Al4YMg (space group #71)
functional: PBEsol
longitudinal acoustic velocity (polycrystalline average): 6.568 km s⁻¹
polycrystalline transverse sound velocity: 4.006 km s⁻¹
Debye temperature derived from elastic moduli: 489.7 K

PtNiCo4Fe6 (space group #12)
functional: PBEsol
longitudinal acoustic velocity (polycrystalline average): 5.205 km s⁻¹
polycrystalline transverse sound velocity: 2.264 km s⁻¹
Debye temperature derived from elastic moduli: 337.4 K

RuCoFeGe (space group #166), superlattice with a 2 + 2 repeat
functional: r2SCAN
longitudinal acoustic velocity (polycrystalline average): 6.001 km s⁻¹
polycrystalline transverse sound velocity: 3.079 km s⁻¹
Debye temperature derived from elastic moduli: 442.4 K

Cu3Y2LaO6 (space group #12)
functional: PBEsol
longitudinal acoustic velocity (polycrystalline average): 5.595 km s⁻¹
polycrystalline transverse sound velocity: 2.475 km s⁻¹
Debye temperature derived from elastic moduli: 330.9 K

Sc6Sn2O (space group Fm-3m)
functional: SevenNet-0 (machine-learned potential)
longitudinal acoustic velocity (polycrystalline average): 4.459 km s⁻¹
polycrystalline transverse sound velocity: 1.622 km s⁻¹
Debye temperature derived from elastic moduli: 201.6 K

WCaRaBaO6 (space group #216)
functional: PET-MAD-S 1.6 (machine-learned potential)
longitudinal acoustic velocity (polycrystalline average): 4.880 km s⁻¹
polycrystalline transverse sound velocity: 2.682 km s⁻¹
Debye temperature derived from elastic moduli: 359.4 K

PdRhTi6 (space group #200)
functional: r2SCAN
longitudinal acoustic velocity (polycrystalline average): 5.099 km s⁻¹
polycrystalline transverse sound velocity: 1.406 km s⁻¹
Debye temperature derived from elastic moduli: 190.1 K

MgZn3Po4 (space group P-43m)
functional: PBEsol
longitudinal acoustic velocity (polycrystalline average): 2.943 km s⁻¹
polycrystalline transverse sound velocity: 1.475 km s⁻¹
Debye temperature derived from elastic moduli: 154.6 K

NbB12 (space group #225)
functional: PET-OMat-S (machine-learned potential)
longitudinal acoustic velocity (polycrystalline average): 11.47 km s⁻¹
polycrystalline transverse sound velocity: 7.183 km s⁻¹
Debye temperature derived from elastic moduli: 1195 K

HfAgZn2 (space group Fm-3m)
functional: PET-OMat-S (machine-learned potential)
longitudinal acoustic velocity (polycrystalline average): 3.894 km s⁻¹
polycrystalline transverse sound velocity: 1.921 km s⁻¹
Debye temperature derived from elastic moduli: 250.6 K

NaWF6 (space group Fm-3m)
functional: PET-OMat-S (machine-learned potential)
longitudinal acoustic velocity (polycrystalline average): 3.159 km s⁻¹
polycrystalline transverse sound velocity: 1.616 km s⁻¹
Debye temperature derived from elastic moduli: 200.9 K

Mn2Ir4TlAl (space group P4/mmm)
functional: r2SCAN
remark: not the ground state
longitudinal acoustic velocity (polycrystalline average): 4.243 km s⁻¹
polycrystalline transverse sound velocity: 1.908 km s⁻¹
Debye temperature derived from elastic moduli: 261.1 K

SnPd7 (space group #225)
functional: GFN1-xTB (tight binding)
longitudinal acoustic velocity (polycrystalline average): 4.240 km s⁻¹
polycrystalline transverse sound velocity: 1.678 km s⁻¹
Debye temperature derived from elastic moduli: 228.0 K

CdCuAgY (space group #216)
functional: MACE-MPA-0 (machine-learned potential)
longitudinal acoustic velocity (polycrystalline average): 3.462 km s⁻¹
polycrystalline transverse sound velocity: 1.498 km s⁻¹
Debye temperature derived from elastic moduli: 184.2 K

ordered Ba1.5Sr0.5MgP2 (space group #8)
functional: PBEsol
longitudinal acoustic velocity (polycrystalline average): 4.470 km s⁻¹
polycrystalline transverse sound velocity: 2.595 km s⁻¹
Debye temperature derived from elastic moduli: 280.2 K

FeMoTa2 (space group #225)
functional: MACE-MPA-0 (machine-learned potential)
longitudinal acoustic velocity (polycrystalline average): 5.405 km s⁻¹
polycrystalline transverse sound velocity: 2.683 km s⁻¹
Debye temperature derived from elastic moduli: 358.2 K

ordered BaMg0.5Cd0.5Ga3 (space group #21)
functional: PBEsol
longitudinal acoustic velocity (polycrystalline average): 3.914 km s⁻¹
polycrystalline transverse sound velocity: 2.298 km s⁻¹
Debye temperature derived from elastic moduli: 266.9 K

MoTi4GeSi2 (space group #63)
functional: PBEsol
longitudinal acoustic velocity (polycrystalline average): 6.585 km s⁻¹
polycrystalline transverse sound velocity: 3.435 km s⁻¹
Debye temperature derived from elastic moduli: 467.6 K

Rb3NiH6 (space group Fm-3m)
functional: MACE-MPA-0 (machine-learned potential)
longitudinal acoustic velocity (polycrystalline average): 2.660 km s⁻¹
polycrystalline transverse sound velocity: 1.392 km s⁻¹
Debye temperature derived from elastic moduli: 181.5 K

AlCoRuZr (space group #216)
functional: MACE-MPA-0 (machine-learned potential)
longitudinal acoustic velocity (polycrystalline average): 6.292 km s⁻¹
polycrystalline transverse sound velocity: 3.487 km s⁻¹
Debye temperature derived from elastic moduli: 471.1 K

La4Al3Ga (space group C2/m)
functional: PBEsol
longitudinal acoustic velocity (polycrystalline average): 4.205 km s⁻¹
polycrystalline transverse sound velocity: 2.436 km s⁻¹
Debye temperature derived from elastic moduli: 274.8 K

AlNiMoTa (space group #216)
functional: PET-OMat-S (machine-learned potential)
longitudinal acoustic velocity (polycrystalline average): 5.235 km s⁻¹
polycrystalline transverse sound velocity: 2.627 km s⁻¹
Debye temperature derived from elastic moduli: 356.5 K

ZrCuAl (space group Imma)
functional: HISS
longitudinal acoustic velocity (polycrystalline average): 6.181 km s⁻¹
polycrystalline transverse sound velocity: 3.680 km s⁻¹
Debye temperature derived from elastic moduli: 477.6 K